{"compound": "Na1 Pb1 Pd1", "space_group": "No. 69", "method": "DFT (r2SCAN)", "shortest Pd–Pb bond length [Å]": 2.83, "shortest Na–Pd bond length [Å]": 3.03}
{"compound": "Al1 Bi1 Ti6", "space_group": "No. 38", "method": "DFT (r2SCAN)", "dNN(Ti–Ti) [Å]": 2.67, "shortest Ti–Al bond length [Å]": 2.83, "shortest Ti–Bi bond length [Å]": 2.85}